DFT results

Within PBE0, a C–vacancy defect pair (C_O–V_O) in alpha-quartz SiO2 (remark: C_O–v_O(-1) has rearranged away from the named sites; C_O–v_O(-2) has rearranged away from the named sites) is found to have a transition level ε(-/2-) measured from the VBM of 6.65 eV. An O vacancy (V_O) in Sr3SbBO3 in No. 194 was studied in HSE06, where its transition level ε(2+/+) measured from the VBM equals 0.56 eV, its transition level ε(2+/+) measured down from the CBM equals 2.36 eV, its transition level ε(+/0) measured from the VBM equals 1.00 eV and its transition level ε(+/0) measured down from the CBM equals 1.93 eV. Within HSE06, an O-on-N substitution (O_N) in cubic Mg3N2 (Wyckoff 24d, x = 0.28, y = 0, z = 0.25) (remark: further charges may be stable) is found to have a transition level ε(+/0) measured from the VBM of 2.72 eV and a transition level ε(+/0) measured down from the CBM of 0.03 eV. Within HSE06, an O-on-As substitution (O_As) in Ca3Al2As4 in No. 15 (on the 8f position with (x, y, z) = (0.15, 0.09, 0.94)) is found to have a transition level ε(+/-) measured from the VBM of 1.25 eV and a transition level ε(+/-) measured down from the CBM of 0.49 eV.